Calculated properties

| Formula | Symmetry | Theory | Electronic permittivity by independent particles | Long-wave birefringence by independent particles | Long-wave refractive index by independent particles | Spread of the onset of absorption between polarisations [eV] | Calculated height of the onset of absorption above the band gap [eV] |
|---|---|---|---|---|---|---|---|
| LiAlC | R-3m, no. 166 | an independent-particle absorption spectrum (r²SCAN, shifted to HSE06's gap) | 6.28 | 0.037 | 2.51 | 0.63 | 1.17 |